Crystal  Space group  Functional  Result
C16H15N3O3S  P-1  r2SCAN+rVV10 shifted to the HSE06 gap  589 nm refractive index along an indicatrix axis inclined at 45° to b 1.59; refractive index at 589 nm for light polarized almost perpendicular to the bc plane 1.94; n at 589 nm along the indicatrix axis 37° from the crystallographic c axis 2.59
AsNb2Si3  P4/nmm  r2SCAN meta-GGA  net magnetic moment μ 0.00 μB per atom